Compound & Symmetry & Case & Method & Result & experiment \\
\hline
Rb3WTe4 & Cmcm & - & r²SCAN+rVV10 & density 4.68 g/cm³; energy above competing phases 155 meV/atom; cohesive energy 3.27 eV/atom; states at Fermi level 0.51 per eV per atom & - \\
TaB$_2$PO$_8$ & R3, No. 146 & - & HSE06, on the structure from r²SCAN+rVV10, of the electrons alone, at long wavelengths & refractive index in HSE06 1.519; birefringence in HSE06 0.002 & - \\
Cd$_3$HgTe$_4$ & Cm, No. 8 & under biaxial strain of +2% in the (100) plane, other dimensions fixed & HSE06@PBE & calculated smallest direct gap 0.778 eV & Cd0.75Hg0.25Te (alloy, F-43m): optical gap 1.03 eV (film, electrodeposited, annealed at 300 C, optical absorption) \\
YIrGe$_2$ & Immm, No. 71 & - & r²SCAN & formation energy -0.88 eV per atom & - \\